r2SCAN meta-GGA run on KCu₃O₂(AsO₄)₂ [#12] finished: magnetisation = 0.11 T